Computed values

formula, space group, functional, result
Cu6CdAl8ThO24, Pm-3, DFT (r2SCAN), cell volume (Z = 1) 364.4 Å³
Lu2TcO5, C2/m, DFT (r2SCAN), cell volume V (32 atoms) 403.5 Å³
C15 TiCr2, -, MACE-MPA-0 (machine-learned potential), conventional cell volume (Z = 8) 325.1 Å³
kesterite Cu2ZnGeS4, I-4, hybrid DFT (HSE06), conventional cell volume (16 atoms) 302.7 Å³; volume per atom 18.92 Å³